First-principles data

With r2SCAN meta-GGA, we obtain for Tb5Ni2In4 (space group Pbam) an electrons per atom (filled shells, In 5p) of 2.3 and a band centre from the Fermi level (filled shells, In 5p) of -2.15 eV.

With r2SCAN meta-GGA, we obtain for intermetallic CoRh5Ir6 (space group Immm) a states at Fermi level with spin-orbit coupling of 1.04 per eV per atom and a cohesive energy with spin-orbit coupling of 5.78 eV/atom.

With r2SCAN+rVV10, we obtain for Rb2AcSbTe4 (space group P2/m) an electron mass (along b) of 0.14 m_e, an electron mass (at 4° from the normal to the bc plane) of 0.44 m_e and an electron mass (at 4° from c) of 0.65 m_e.

Calculations on Ru2WO6 (space group P321) with r2SCAN+U yield a volume of 10.9 Å³ per atom.